DFT results

We ran r2SCAN on La2O (P4/mmm, #123) and found that its average atomic basin volume of lanthanum from Bader analysis is 28.1 Å3 and its average atomic basin volume of oxygen from Bader analysis is 13.0 Å3.
When Ba2V5O9 (P4/mmm, #123) is calculated with r2SCAN+U, the average atomic basin volume of barium from Bader analysis is 20.3 Å3, the average atomic basin volume of vanadium from Bader analysis is 9.0 Å3 and the average atomic basin volume of oxygen from Bader analysis is 11.6 Å3.
We ran r2SCAN on Hf2Pd9Ga (P4/mmm) and found that its average atomic basin volume of hafnium from Bader analysis is 12.3 Å3, its average atomic basin volume of palladium from Bader analysis is 16.5 Å3 and its average atomic basin volume of gallium from Bader analysis is 12.5 Å3.
We ran r2SCAN on BaSrMgWO6 (F-43m, #216) and found that its average atomic basin volume of barium from Bader analysis is 20.5 Å3, its average atomic basin volume of strontium from Bader analysis is 16.5 Å3, its average atomic basin volume of magnesium from Bader analysis is 4.5 Å3, its average atomic basin volume of tungsten from Bader analysis is 8.4 Å3 and its average atomic basin volume of oxygen from Bader analysis is 13.2 Å3.
We ran r2SCAN on CrFeRh14 (P4/mmm, #123) and found that its average atomic basin volume of chromium from Bader analysis is 9.6 Å3, its average atomic basin volume of iron from Bader analysis is 9.9 Å3 and its average atomic basin volume of rhodium from Bader analysis is 14.2 Å3.
We ran r2SCAN on YbFe2Al10 (Cmcm, #63) and found that its average atomic basin volume of ytterbium from Bader analysis is 15.6 Å3, its average atomic basin volume of iron from Bader analysis is 26.9 Å3 and its average atomic basin volume of aluminum from Bader analysis is 13.0 Å3.
When Mn3Ni (P6_3/mmc, #194) is calculated with r2SCAN, the average atomic basin volume of manganese from Bader analysis is 12.5 Å3 and the average atomic basin volume of nickel from Bader analysis is 14.3 Å3.
When Ni2Ge (P6_3/mmc, #194) is calculated with r2SCAN, the average atomic basin volume of nickel from Bader analysis is 10.9 Å3 and the average atomic basin volume of germanium from Bader analysis is 12.8 Å3.
We ran r2SCAN+rVV10 on RbCr3Te5 (C2/m, #12) and found that its average atomic basin volume of rubidium from Bader analysis is 30.1 Å3, its average atomic basin volume of chromium from Bader analysis is 12.3 Å3 and its average atomic basin volume of tellurium from Bader analysis is 37.1 Å3.
When Ca2InSbO6 (C2/m, #12) is calculated with r2SCAN, the average atomic basin volume of calcium from Bader analysis is 12.1 Å3, the average atomic basin volume of indium from Bader analysis is 11.2 Å3, the average atomic basin volume of antimony from Bader analysis is 8.7 Å3 and the average atomic basin volume of oxygen from Bader analysis is 13.7 Å3.
When Ca2LaYSe4 (P2/m, #10) is calculated with r2SCAN+rVV10, the average atomic basin volume of calcium from Bader analysis is 13.8 Å3, the average atomic basin volume of lanthanum from Bader analysis is 22.8 Å3, the average atomic basin volume of yttrium from Bader analysis is 16.7 Å3 and the average atomic basin volume of selenium from Bader analysis is 34.6 Å3.
We ran r2SCAN on Ag6IrF12 (R-3, #148) and found that its average atomic basin volume of silver from Bader analysis is 18.2 Å3, its average atomic basin volume of iridium from Bader analysis is 12.4 Å3 and its average atomic basin volume of fluorine from Bader analysis is 13.4 Å3.
When Nb2Fe3Pt4 (C2/m) is calculated with r2SCAN, the average atomic basin volume of niobium from Bader analysis is 12.6 Å3, the average atomic basin volume of iron from Bader analysis is 11.2 Å3 and the average atomic basin volume of platinum from Bader analysis is 18.5 Å3.
We ran r2SCAN+rVV10 on HgSnSe (Cmcm, #63) and found that its average atomic basin volume of mercury from Bader analysis is 28.9 Å3, its average atomic basin volume of tin from Bader analysis is 23.1 Å3 and its average atomic basin volume of selenium from Bader analysis is 29.7 Å3.
We ran r2SCAN on Sc4RhAl12 (Im-3m, #229) and found that its average atomic basin volume of scandium from Bader analysis is 11.9 Å3, its average atomic basin volume of rhodium from Bader analysis is 34.0 Å3 and its average atomic basin volume of aluminum from Bader analysis is 17.5 Å3.
We ran r2SCAN on Al3O3N (R-3m, #166) and found that its average atomic basin volume of aluminum from Bader analysis is 3.4 Å3, its average atomic basin volume of oxygen from Bader analysis is 12.8 Å3 and its average atomic basin volume of nitrogen from Bader analysis is 14.8 Å3.